SrPaF7 (P21/m); r²SCAN; cell volume (Z = 2): 264.4 Å³; volume per atom: 14.69 Å³
Mg₂ZnWN₄ (I4̄2m); r²SCAN; cell volume: 202.1 Å³; number of formula units Z: 2; volume per atom: 12.63 Å³
Ge₃Si (P4̄m2); r²SCAN; cell volume: 88.56 Å³; number of formula units Z: 1; volume per atom: 22.14 Å³
BaTiN2 (P4/nmm); HSE; cell volume (8 atoms): 126.5 Å³; volume per atom: 15.81 Å³
Nb₂S₃Se (R3m); PBE+D3(BJ); cell volume (hexagonal axes): 343.3 Å³; number of atoms in the cell: 18
NiTi₂ (Fm3̄m); optB86b-vdW; cell volume (12 atoms): 195.0 Å³
Ca₂CuNi₂ (Immm); r²SCAN; cell volume: 182.2 Å³; number of atoms in the cell: 10
Ga2AlP3 (I-4m2); MACE-MPA-0 (machine-learned potential); cell volume (12 atoms): 250.1 Å³; volume per atom: 20.84 Å³
LaCuF₆ (R3̄); r²SCAN; cell volume (hexagonal axes, 24 atoms): 342.3 Å³; volume per atom: 14.26 Å³
TeSe2 (R-3m); PET-OMat-S+D3(BJ) (machine-learned potential); cell volume (hexagonal axes): 243.8 Å³; number of atoms in the cell: 9
ReMnAl₄ (P6₄22); r²SCAN; cell volume: 256.3 Å³; number of atoms in the cell: 18; volume per atom: 14.24 Å³
CaScMg2Au4 (R-3m); r²SCAN; cell volume (hexagonal axes): 469.4 Å³; number of formula units Z: 3; volume per atom: 19.56 Å³
CoAu₂In₂ (P3m1); HSE (remark: doubtful); cell volume: 99.68 Å³; number of formula units Z: 1
K₂Au₂SnS₄ (P1̄); r2SCAN+rVV10; cell volume: 475.4 Å³; number of atoms in the cell: 18
C₆H₄F₄Br₂N₂ (P1̄); DFT-LDA; cell volume: 219.3 Å³; number of formula units Z: 1; volume per atom: 12.18 Å³
Al₃InO₆ (R3); PBEsol+D3; cell volume (hexagonal axes): 283.2 Å³; number of formula units Z: 3